Simulation summary

C8H11NO3S2 [P-1] by hybrid DFT (HSE06) => calculated band gap 3.61 eV
C$_{4}$H$_{9}$NaO$_{7}$ [P$\bar{1}$], free carriers (electrons) by r2SCAN + spin-orbit coupling => Seebeck coefficient at 900 K (doping 1e+18 per cm³) -732 μV/K, Seebeck coefficient at 900 K (doping 1e+19 per cm³) -534 μV/K, Seebeck coefficient at 900 K (doping 1e+20 per cm³) -334 μV/K, Seebeck coefficient at 900 K (doping 1e+21 per cm³) -128 μV/K
Bi4S5Te [C2/m] by DFT-PBEsol => shear modulus (Hill average) 14.15 GPa, Young's modulus (Hill average) 35.06 GPa, Poisson's ratio (Hill average) 0.239, longitudinal speed of sound in a polycrystal 2.577 km/s, transverse speed of sound in a polycrystal 1.509 km/s
boron carbide [Cm] by DFT-PBE (remark: in the model cell's axes, which needn't be the real crystal's) => elastic constant C11 497 GPa, elastic constant C12 98.8 GPa, elastic constant C13 92.8 GPa, elastic constant C33 549 GPa, elastic constant C44 202 GPa, elastic constant C66 185 GPa